ordered zinc-blende GaInAs2, Si interstitial migration, doubly positive by RPA+ on r2SCAN's orbitals → ΔE_m for migration in the (0 0 1) plane 0.71 eV
rhombohedral ScH2Br [R-3m, #166] by r2SCAN+rVV10 shifted to the HSE06 gap → long-wavelength limit of the optical refractive index n_∞ 2.78, ε_inf 7.71, refractive index at a wavelength of 589 nm 2.41, long-wavelength birefringence 0.590, double refraction for 589 nm light 0.118, absorption threshold for vertical transitions at α = 1 μm⁻¹ 1.10 eV
In2Nb3Cl9 [C2/m] by r2SCAN meta-GGA → formation enthalpy -1.4 eV/atom
orthorhombic SnCu2GeO6 [Pmm2, #25] by PBEsol+D3(BJ) (remark: not the ground state) → density of states N(E) averaged over approximately E_F ± 0.4 eV 0.299 states/eV per atom, spin polarisation in the vicinity of the Fermi level -23.66 %, largest atomic spin magnetic moment 0.386 Bohr magnetons
orthorhombic AlCe3S6 [Cmc2_1, #36] by r2SCAN meta-GGA → shortest Al–S bond length 2.26 Å, shortest Ce–S bond length 2.77 Å
monoclinic MoOF4 [P2_1/c, #14] by r2SCAN+rVV10 → formation enthalpy -2.6 eV/atom [expt.: formation enthalpy -1380 kJ/mol (298 K)]
trigonal VMg2O3 [P-3m1, #164], (10-10) surface plane, terminated by MgO over VO, from the bulk band edges by HSE06 hybrid DFT → surface ionization energy 4.5 eV
tetragonal AuTiSc2N [P4/mmm, #123] by r2SCAN meta-GGA → Sc 3d contribution to N(E_F) in states per eV per Sc atom 0.54, Ti 3d contribution to N(E_F) in states per eV per Ti atom 1.07, Au 5d contribution to N(E_F) in states per eV per Au atom 0.10, N 2p contribution to N(E_F) in states per eV per N atom 0.033